First-principles data

Zn12Sn5Si7N24 (P1); r²SCAN+rVV10; net magnetic moment per formula unit: 0.00 μB
YCu3Al4O12 (P-1, no. 2); DFT-r2SCAN (remark: the magnetic order is undecided); net magnetic moment per formula unit: 2.0 μB
VNb2CN2 (I4mm, no. 107); DFT-r2SCAN (remark: another spin order may be lower); net magnetic moment per formula unit: 1.75 μB
GdVO4 (I41/amd); r²SCANh (remark: in its own antiferromagnetic order); net magnetic moment per formula unit: 0.00 μB
Y3GaN2 (P63/mmc); DFT-HSE06; net magnetic moment per formula unit: 0.00 μB
MgBeO2 (I-42d, no. 122); r²SCAN+rVV10; net magnetic moment per formula unit: 0.00 μB
NaSrMnH6 (F-43m, no. 216); DFT-r2SCAN; net magnetic moment per formula unit: 0.00 μB
manganese aluminum (Pm-3m, no. 221); rSCAN (remark: another spin order may be lower); net magnetic moment per formula unit: 3.41 μB
CoNi3 (I4/mmm, no. 139); r²SCAN-L; net magnetic moment per formula unit: 3.71 μB
YCu6Ga6 (Immm, no. 71); DFT-r2SCAN; net magnetic moment per formula unit: 0.00 μB
wurtzite indium antimonide; r²SCAN+rVV10; net magnetic moment per formula unit: 0.00 μB
Sc3RuCo2Ga3 (P-62m); DFT (LDA) (remark: doubtful); net magnetic moment per formula unit: 0.00 μB